Q: What does r²SCAN give for ReAu3AlSi (space group P21/m)?
A: The total spin moment is 0.00 μB/formula unit.

Q: What does OFR2 give for manganese iron zinc nitride (MnFe2ZnN) (space group #123) (remark: another spin order may be lower)?
A: The total magnetic moment per formula unit is 7.53 μB.

Task: estimate the r²SCAN result for barium calcium titanium oxide (BaCaTi2O6) (space group #26).
Answer: net moment per formula unit 0.00 μB

Q: What does r²SCAN give for potassium lanthanum antimonide (K3LaSb2) (space group #11)?
A: The total moment μ_tot is 0.00 μB per formula unit.

Q: What does optB88-vdW give for MnFePd3Ni3 intermetallic (space group #38) (remark: another spin order may be lower)?
A: The magnetic moment is 9.41 μB/formula unit.

Q: What does r2SCAN+rVV10 give for Cu2Al2Se3S (space group #5)?
A: The magnetic moment is 0.00 μB per formula unit.

Q: What does r2SCAN+U give for nickel palladium oxide (NiPd3O4) (space group #58)?
A: The total magnetic moment per formula unit is 0.00 μB.

Task: estimate the r²SCAN result for Ag3TeO3 (space group #148).
Answer: total magnetic moment per formula unit 0.00 μB

Q: What does r²SCAN give for Li4ZnSeS2 (space group #119)?
A: The net magnetic moment is 0.00 μB/formula unit.

Q: What does PBEsol give for titanium telluride (Ti3Te) (space group #223)?
A: The total spin moment is 0.00 μB per formula unit.

Q: What does r²SCAN give for scandium zirconium nitride (Sc4ZrN5) (space group #87)?
A: The magnetic moment is 0.00 μB/formula unit.

Q: What does r2SCAN+rVV10 give for manganese gallium iodide (MnGaI) (space group #164) (remark: the magnetic order is undecided)?
A: The total moment μ_tot is 0.00 μB per formula unit.

Q: What does optB86b-vdW give for full-Heusler MnRh2Si?
A: The total magnetic moment is 4.62 μB/formula unit.

Q: What does r²SCAN give for ErCu4Al intermetallic (space group #65) (remark: 4f moments left out)?
A: The net moment per formula unit is 0.00 μB.

Task: estimate the r²SCAN result for CsAgHfTeS2 (space group #11).
Answer: total spin moment 0.00 μB per formula unit

Q: What does PBE give for CoPtPdNi (space group Pmmm) (remark: another spin order may be lower)?
A: The total magnetic moment is 3.45 μB/formula unit.

Q: What does optB88-vdW give for BaMnSn intermetallic (space group #129)?
A: The total moment μ_tot is 0.00 μB per formula unit.

Task: estimate the r2SCAN+U result for KUSi2O7 (space group #127).
Answer: total spin moment 0.00 μB/formula unit

Task: estimate the optB86b-vdW result for Zr2Co intermetallic (space group #140).
Answer: net moment 0.00 μB/formula unit

Task: estimate the r2SCAN+rVV10 result for zincblende magnesium selenide.
Answer: total magnetic moment per formula unit 0.00 μB

Task: estimate the WC result for FePdPt2 intermetallic (space group #123) (remark: other calculations of this phase find no net moment).
Answer: total spin moment 4.39 μB per formula unit

Q: What does r²SCAN give for nickel manganese vanadium oxide (NiMnV2O7) (space group #5) (remark: other calculations of this phase find no net moment)?
A: The total spin moment is 7.00 μB per formula unit.

Q: What does r2SCAN+rVV10 give for LiNbO3-type ZnTiO3 (space group R3c)?
A: The magnetic moment is 0.00 μB/formula unit.

Task: estimate the r²SCAN result for Ce2In intermetallic (space group #194) (remark: the magnetic order is undecided).
Answer: magnetic moment 0.05 μB/formula unit

Q: What does r²SCAN give for KNa2B3O6 (space group #14)?
A: The total moment μ_tot is 0.00 μB per formula unit.

Task: estimate the r²SCAN result for Cs2Al2OSe3 (space group #2).
Answer: total moment μ_tot 0.00 μB per formula unit

Task: estimate the r²SCAN result for iron cobalt silicide (FeCoSi) (space group #62).
Answer: total moment μ_tot 2.82 μB per formula unit

Q: What does r²SCAN give for Os4GeSi5 (space group #18)?
A: The net magnetic moment is 0.00 μB per formula unit.

Q: What does r2SCAN+rVV10 give for copper mercury telluride (CuHg2Te3) (space group #44)?
A: The net moment is 0.00 μB/formula unit.

Q: What does HSE06 give for magnesium gallium telluride (MgGa2Te4) (space group #82)?
A: The net moment is 0.00 μB/formula unit.

Task: estimate the PBEsol result for BaEu4Sc intermetallic (space group #123) (remark: another spin order may be lower).
Answer: magnetic moment per formula unit 29.50 μB

Task: estimate the r²SCAN result for CsHP2O6 (space group #5).
Answer: magnetic moment per formula unit 0.00 μB